Computed values

At the HSE06+SOC level, electrons in hexagonal AgSrAs (P63/mmc) shows a 300 K Seebeck coefficient when doped to 1e+18 carriers per cubic centimeter of -148 uV/K, a 300 K Seebeck coefficient when doped to 1e+19 carriers per cubic centimeter of -49 uV/K and a 300 K Seebeck coefficient when doped to 1e+20 carriers per cubic centimeter of -65 uV/K.

According to r²SCAN+SOC, holes in GaLiSi2O6 clinopyroxene (C2/c) has a 300 K Seebeck coefficient when doped to 1e+18 carriers per cubic centimeter of 730 uV/K, a 300 K Seebeck coefficient when doped to 1e+19 carriers per cubic centimeter of 532 uV/K, a 300 K Seebeck coefficient when doped to 1e+20 carriers per cubic centimeter of 335 uV/K and a 300 K Seebeck coefficient when doped to 1e+21 carriers per cubic centimeter of 144 uV/K.

According to r²SCAN+SOC, holes in orthorhombic barium hydroxychloride (Ba(OH)Cl) (Pnma) has a 300 K Seebeck coefficient when doped to 1e+18 carriers per cubic centimeter of 737 uV/K, a 300 K Seebeck coefficient when doped to 1e+19 carriers per cubic centimeter of 539 uV/K, a 300 K Seebeck coefficient when doped to 1e+20 carriers per cubic centimeter of 342 uV/K and a 300 K Seebeck coefficient when doped to 1e+21 carriers per cubic centimeter of 155 uV/K.

According to HSE06+SOC, electrons in monoclinic SnBa2Te2S2 (P21/m) has a 300 K Seebeck coefficient when doped to 1e+18 carriers per cubic centimeter of -413 uV/K, a 300 K Seebeck coefficient when doped to 1e+19 carriers per cubic centimeter of -222 uV/K, a 300 K Seebeck coefficient when doped to 1e+20 carriers per cubic centimeter of -78 uV/K and a 300 K Seebeck coefficient when doped to 1e+21 carriers per cubic centimeter of -32 uV/K.

According to r²SCAN+SOC, electrons in orthorhombic Mg4Se3S (Pmn21) has a 300 K Seebeck coefficient when doped to 1e+18 carriers per cubic centimeter of -307 uV/K, a 300 K Seebeck coefficient when doped to 1e+19 carriers per cubic centimeter of -131 uV/K and a 300 K Seebeck coefficient when doped to 1e+20 carriers per cubic centimeter of -34 uV/K.

According to HSE06+SOC, holes in cubic tribarium silicate (Ba3SiO5) (P-43m) has a 300 K Seebeck coefficient when doped to 1e+18 carriers per cubic centimeter of 768 uV/K, a 300 K Seebeck coefficient when doped to 1e+19 carriers per cubic centimeter of 569 uV/K, a 300 K Seebeck coefficient when doped to 1e+20 carriers per cubic centimeter of 372 uV/K and a 300 K Seebeck coefficient when doped to 1e+21 carriers per cubic centimeter of 178 uV/K.

According to r²SCAN+SOC, electrons in monoclinic YPO4·2H2O (C2/c) has a 300 K Seebeck coefficient when doped to 1e+18 carriers per cubic centimeter of -421 uV/K, a 300 K Seebeck coefficient when doped to 1e+19 carriers per cubic centimeter of -229 uV/K, a 300 K Seebeck coefficient when doped to 1e+20 carriers per cubic centimeter of -75 uV/K and a 300 K Seebeck coefficient when doped to 1e+21 carriers per cubic centimeter of -31 uV/K.

According to r²SCAN+SOC, electrons in orthorhombic MgP2 (Cmce) has a 300 K Seebeck coefficient when doped to 1e+18 carriers per cubic centimeter of -294 uV/K, a 300 K Seebeck coefficient when doped to 1e+19 carriers per cubic centimeter of -123 uV/K and a 300 K Seebeck coefficient when doped to 1e+20 carriers per cubic centimeter of -52 uV/K.

At the HSE06+SOC level, holes in orthorhombic ZnSr3O4 (Cmmm) shows a 300 K Seebeck coefficient when doped to 1e+18 carriers per cubic centimeter of 644 uV/K, a 300 K Seebeck coefficient when doped to 1e+19 carriers per cubic centimeter of 447 uV/K, a 300 K Seebeck coefficient when doped to 1e+20 carriers per cubic centimeter of 264 uV/K and a 300 K Seebeck coefficient when doped to 1e+21 carriers per cubic centimeter of 129 uV/K.

According to HSE06+SOC, electrons in ZnGa2O4 (Imma) has a 300 K Seebeck coefficient when doped to 1e+18 carriers per cubic centimeter of -323 uV/K, a 300 K Seebeck coefficient when doped to 1e+19 carriers per cubic centimeter of -144 uV/K and a 300 K Seebeck coefficient when doped to 1e+20 carriers per cubic centimeter of -38 uV/K.

According to HSE06+SOC, holes in Al2MoO6 (P42/mnm) has a 300 K Seebeck coefficient when doped to 1e+18 carriers per cubic centimeter of 561 uV/K, a 300 K Seebeck coefficient when doped to 1e+19 carriers per cubic centimeter of 364 uV/K, a 300 K Seebeck coefficient when doped to 1e+20 carriers per cubic centimeter of 177 uV/K and a 300 K Seebeck coefficient when doped to 1e+21 carriers per cubic centimeter of 48 uV/K.

At the HSE06+SOC level, electrons in Ca4MgSe5 (R-3m) shows a 300 K Seebeck coefficient when doped to 1e+18 carriers per cubic centimeter of -496 uV/K, a 300 K Seebeck coefficient when doped to 1e+19 carriers per cubic centimeter of -300 uV/K, a 300 K Seebeck coefficient when doped to 1e+20 carriers per cubic centimeter of -124 uV/K and a 300 K Seebeck coefficient when doped to 1e+21 carriers per cubic centimeter of -25 uV/K.

At the r²SCAN+SOC level, electrons in monoclinic Cu3RbS2 (C2/m) (remark: The undoped crystal's own electrons and holes change the coefficient by 10 μV/K or more up to 10¹⁸ per cm³ at 900 K, and the second set's often at heavier doping and lower temperature too. Those values hang on the gap, and on giving electrons and holes the same relaxation time. r2SCAN usually makes a gap too narrow. HSE06 gives these bands a gap of 1.54 eV) shows a 300 K Seebeck coefficient when doped to 1e+18 carriers per cubic centimeter of -334 uV/K, a 300 K Seebeck coefficient when doped to 1e+19 carriers per cubic centimeter of -154 uV/K and a 300 K Seebeck coefficient when doped to 1e+20 carriers per cubic centimeter of -46 uV/K.

According to r²SCAN+SOC, electrons in antiperovskite Ca3BiN (Pm-3m) (remark: The undoped crystal's own electrons and holes change the coefficient by 10 μV/K or more up to 10¹⁸ per cm³ at 600 K and up to 10¹⁹ at 900 K, and the second set's often at heavier doping and lower temperature too. Those values, of which some even have their sign reversed, hang on the gap, and on giving electrons and holes the same relaxation time. r2SCAN usually makes a gap too narrow. HSE06 gives these bands a gap of 0.63 eV) has a 300 K Seebeck coefficient when doped to 1e+18 carriers per cubic centimeter of -396 uV/K, a 300 K Seebeck coefficient when doped to 1e+19 carriers per cubic centimeter of -209 uV/K, a 300 K Seebeck coefficient when doped to 1e+20 carriers per cubic centimeter of -74 uV/K and a 300 K Seebeck coefficient when doped to 1e+21 carriers per cubic centimeter of -23 uV/K.

According to r²SCAN+SOC, electrons in monoclinic InBiS2 (C2/c) (remark: The undoped crystal's own electrons and holes change the coefficient by 10 μV/K or more up to 10²¹ per cm³ at 300 K, up to 10²¹ at 600 K and up to 10²¹ at 900 K, and the second set's often at heavier doping and lower temperature too. Those values hang on the overlap, and on giving electrons and holes the same relaxation time. r2SCAN can close a real gap. HSE06 gives these bands no gap) has a 300 K Seebeck coefficient when doped to 1e+21 carriers per cubic centimeter of -1 uV/K.

According to r²SCAN+SOC, holes in SrSb2F12 (P-1) (remark: The holes are so heavy that they may hop rather than move in bands, which the calculation assumes) has a 300 K Seebeck coefficient when doped to 1e+18 carriers per cubic centimeter of 813 uV/K, a 300 K Seebeck coefficient when doped to 1e+19 carriers per cubic centimeter of 615 uV/K, a 300 K Seebeck coefficient when doped to 1e+20 carriers per cubic centimeter of 417 uV/K and a 300 K Seebeck coefficient when doped to 1e+21 carriers per cubic centimeter of 222 uV/K.

According to r²SCAN+SOC, holes in orthorhombic TbLiO2 (Pnma) (remark: The holes are so heavy that they may hop rather than move in bands, which the calculation assumes) has a 300 K Seebeck coefficient when doped to 1e+18 carriers per cubic centimeter of 799 uV/K, a 300 K Seebeck coefficient when doped to 1e+19 carriers per cubic centimeter of 601 uV/K, a 300 K Seebeck coefficient when doped to 1e+20 carriers per cubic centimeter of 403 uV/K and a 300 K Seebeck coefficient when doped to 1e+21 carriers per cubic centimeter of 209 uV/K.

At the r²SCAN+SOC level, electrons in SO3 (P21/c) shows a 300 K Seebeck coefficient when doped to 1e+18 carriers per cubic centimeter of -466 uV/K, a 300 K Seebeck coefficient when doped to 1e+19 carriers per cubic centimeter of -271 uV/K and a 300 K Seebeck coefficient when doped to 1e+20 carriers per cubic centimeter of -104 uV/K.

According to r²SCAN+SOC, electrons in monoclinic TaAlS4 (P2/m) (remark: The undoped crystal's own electrons and holes change the coefficient by 10 μV/K or more up to 10¹⁸ per cm³ at 300 K, up to 10¹⁹ at 600 K and up to 10²⁰ at 900 K, and the second set's often at heavier doping and lower temperature too. Those values hang on the gap, and on giving electrons and holes the same relaxation time. r2SCAN usually makes a gap too narrow. HSE06 gives these bands a gap of 0.55 eV) has a 300 K Seebeck coefficient when doped to 1e+18 carriers per cubic centimeter of -380 uV/K, a 300 K Seebeck coefficient when doped to 1e+19 carriers per cubic centimeter of -284 uV/K, a 300 K Seebeck coefficient when doped to 1e+20 carriers per cubic centimeter of -122 uV/K and a 300 K Seebeck coefficient when doped to 1e+21 carriers per cubic centimeter of -28 uV/K.

At the r²SCAN+SOC level, holes in monoclinic ZnHgTe2 (Cm) (remark: The undoped crystal's own electrons and holes change the coefficient by 10 μV/K or more up to 10¹⁸ per cm³ at 600 K and up to 10¹⁹ at 900 K, and the second set's often at heavier doping and lower temperature too. Those values, of which some even have their sign reversed, hang on the gap, and on giving electrons and holes the same relaxation time. r2SCAN usually makes a gap too narrow. HSE06 gives these bands a gap of 0.72 eV) shows a 300 K Seebeck coefficient when doped to 1e+18 carriers per cubic centimeter of 386 uV/K, a 300 K Seebeck coefficient when doped to 1e+19 carriers per cubic centimeter of 215 uV/K, a 300 K Seebeck coefficient when doped to 1e+20 carriers per cubic centimeter of 93 uV/K and a 300 K Seebeck coefficient when doped to 1e+21 carriers per cubic centimeter of 28 uV/K.

According to r²SCAN+SOC, holes in Sr2P2S6 (P21/c) has a 300 K Seebeck coefficient when doped to 1e+18 carriers per cubic centimeter of 664 uV/K, a 300 K Seebeck coefficient when doped to 1e+19 carriers per cubic centimeter of 466 uV/K, a 300 K Seebeck coefficient when doped to 1e+20 carriers per cubic centimeter of 270 uV/K and a 300 K Seebeck coefficient when doped to 1e+21 carriers per cubic centimeter of 92 uV/K.

At the HSE06+SOC level, electrons in orthorhombic cobalt phosphosulfide (CoPS) (Pbca) shows a 300 K Seebeck coefficient when doped to 1e+18 carriers per cubic centimeter of -564 uV/K, a 300 K Seebeck coefficient when doped to 1e+19 carriers per cubic centimeter of -367 uV/K, a 300 K Seebeck coefficient when doped to 1e+20 carriers per cubic centimeter of -182 uV/K and a 300 K Seebeck coefficient when doped to 1e+21 carriers per cubic centimeter of -108 uV/K.

According to HSE06+SOC, holes in monoclinic ScAuBaSe3 (P21/m) has a 300 K Seebeck coefficient when doped to 1e+18 carriers per cubic centimeter of 440 uV/K, a 300 K Seebeck coefficient when doped to 1e+19 carriers per cubic centimeter of 248 uV/K, a 300 K Seebeck coefficient when doped to 1e+20 carriers per cubic centimeter of 95 uV/K and a 300 K Seebeck coefficient when doped to 1e+21 carriers per cubic centimeter of 13 uV/K.

At the r²SCAN+SOC level, electrons in trigonal Dy2O2CN2 (P-3m1) shows a 300 K Seebeck coefficient when doped to 1e+18 carriers per cubic centimeter of -458 uV/K, a 300 K Seebeck coefficient when doped to 1e+19 carriers per cubic centimeter of -264 uV/K, a 300 K Seebeck coefficient when doped to 1e+20 carriers per cubic centimeter of -102 uV/K and a 300 K Seebeck coefficient when doped to 1e+21 carriers per cubic centimeter of -53 uV/K.